DFT results

[r²SCAN+rVV10 shifted to the HSE06 gap] K2Au2P2Se6 (C2/m): theoretical onset–gap separation (E_onset − E_gap) = 0.32 eV, E_onset (direct absorption, α = 10/μm) = 2.85 eV, direct absorption coefficient at 589 nm = 1.4 per μm, theoretical maximum power conversion efficiency of a 0.5 μm thick solar cell from direct absorption = 16.4 %
[r²SCAN shifted to the HSE06 gap] O6 Rh1 Sb1 Sr2 (P21/c): theoretical onset–gap separation (E_onset − E_gap) = 0.25 eV, E_onset (direct absorption, α = 10/μm) = 2.62 eV, direct absorption coefficient at 589 nm = 0.34 per μm, theoretical maximum power conversion efficiency of a 0.5 μm thick solar cell from direct absorption = 15.9 %
[r²SCAN+rVV10 shifted to the HSE06 gap] C15H17N5O (P-1): theoretical onset–gap separation (E_onset − E_gap) = 0.05 eV, E_onset (direct absorption, α = 10/μm) = 3.01 eV, direct absorption coefficient at 589 nm = 0.00 per μm, theoretical maximum power conversion efficiency of a 0.5 μm thick solar cell from direct absorption = 3.5 %
[r²SCAN shifted to the HSE06 gap] Dy2 O2 Te1 (I4/mmm) (remark: 4f levels left out): theoretical onset–gap separation (E_onset − E_gap) = 1.28 eV, E_onset (direct absorption, α = 10/μm) = 3.17 eV, direct absorption coefficient at 589 nm = 0.00 per μm, theoretical maximum power conversion efficiency of a 0.5 μm thick solar cell from direct absorption = 2.5 %
[r²SCAN+U shifted to the HSE06 gap] Mg1 Mn4 O8 (R-3m): theoretical onset–gap separation (E_onset − E_gap) = 0.79 eV, E_onset (direct absorption, α = 10/μm) = 3.83 eV, direct absorption coefficient at 589 nm = 0.00 per μm, theoretical maximum power conversion efficiency of a 0.5 μm thick solar cell from direct absorption = 3.7 %
[r²SCAN+rVV10 shifted to the HSE06 gap] C10H12O4 (P-1): theoretical onset–gap separation (E_onset − E_gap) = 0.00 eV, E_onset (direct absorption, α = 10/μm) = 2.54 eV, direct absorption coefficient at 589 nm = 0.00 per μm, theoretical maximum power conversion efficiency of a 0.5 μm thick solar cell from direct absorption = 12.6 %
[r²SCAN shifted to the HSE06 gap] H7 Sr3 Tc1 (P63/mmc): theoretical onset–gap separation (E_onset − E_gap) = 0.42 eV, E_onset (direct absorption, α = 10/μm) = 3.82 eV, direct absorption coefficient at 589 nm = 0.00 per μm, theoretical maximum power conversion efficiency of a 0.5 μm thick solar cell from direct absorption = 12.8 %
[r²SCAN+U shifted to the HSE06 gap] Fe1 O6 V2 (C2/c): theoretical onset–gap separation (E_onset − E_gap) = 0.06 eV, E_onset (direct absorption, α = 10/μm) = 1.96 eV, direct absorption coefficient at 589 nm = 10 per μm, theoretical maximum power conversion efficiency of a 0.5 μm thick solar cell from direct absorption = 22.8 %
[r²SCAN+U shifted to the HSE06 gap] Fe4 O9 Ti2 (P-1): theoretical onset–gap separation (E_onset − E_gap) = 0.03 eV, E_onset (direct absorption, α = 10/μm) = 1.70 eV, direct absorption coefficient at 589 nm = 2.3 per μm, theoretical maximum power conversion efficiency of a 0.5 μm thick solar cell from direct absorption = 29.9 %
[r²SCAN shifted to the HSE06 gap] O5 Pb2 Re1 (P2/c): theoretical onset–gap separation (E_onset − E_gap) = 0.08 eV, E_onset (direct absorption, α = 10/μm) = 1.39 eV, direct absorption coefficient at 589 nm = 23 per μm, theoretical maximum power conversion efficiency of a 0.5 μm thick solar cell from direct absorption = 29.6 %
[r²SCAN+rVV10 shifted to the HSE06 gap] Ag2 Se3 Si1 (Cc): theoretical onset–gap separation (E_onset − E_gap) = 0.32 eV, E_onset (direct absorption, α = 10/μm) = 2.94 eV, direct absorption coefficient at 589 nm = 0.00 per μm, theoretical maximum power conversion efficiency of a 0.5 μm thick solar cell from direct absorption = 13.7 %
[r²SCAN+rVV10 shifted to the HSE06 gap] C19H11Cl2MnN3 (P-1): theoretical onset–gap separation (E_onset − E_gap) = 0.64 eV, E_onset (direct absorption, α = 10/μm) = 3.64 eV, direct absorption coefficient at 589 nm = 0.00 per μm, theoretical maximum power conversion efficiency of a 0.5 μm thick solar cell from direct absorption = 4.9 %
[r²SCAN+U shifted to the HSE06 gap] O9 Sr3 Ti1 V2 (C2): theoretical onset–gap separation (E_onset − E_gap) = 0.88 eV, E_onset (direct absorption, α = 10/μm) = 2.84 eV, direct absorption coefficient at 589 nm = 0.10 per μm, theoretical maximum power conversion efficiency of a 0.5 μm thick solar cell from direct absorption = 5.3 %
[r²SCAN shifted to the HSE06 gap] LiZnF4 (P21/c): theoretical onset–gap separation (E_onset − E_gap) = 0.19 eV, E_onset (direct absorption, α = 10/μm) = 1.84 eV, direct absorption coefficient at 589 nm = 31 per μm, theoretical maximum power conversion efficiency of a 0.5 μm thick solar cell from direct absorption = 23.4 %
[r²SCAN+U+rVV10 shifted to the HSE06 gap] Br8 Fe2 Tc1 (C2/m): theoretical onset–gap separation (E_onset − E_gap) = 0.04 eV, E_onset (direct absorption, α = 10/μm) = 1.78 eV, direct absorption coefficient at 589 nm = 2.1 per μm, theoretical maximum power conversion efficiency of a 0.5 μm thick solar cell from direct absorption = 26.4 %
[r²SCAN+U shifted to the HSE06 gap] Mn1 O6 Pd1 Sr2 (R-3): theoretical onset–gap separation (E_onset − E_gap) = 0.16 eV, E_onset (direct absorption, α = 10/μm) = 1.12 eV, direct absorption coefficient at 589 nm = 50 per μm, theoretical maximum power conversion efficiency of a 0.5 μm thick solar cell from direct absorption = 25.7 %